We ran r2SCAN+SOC on Y4CNS2 (P2/m, No. 10) and found that its volume is 18.3 Å³/atom.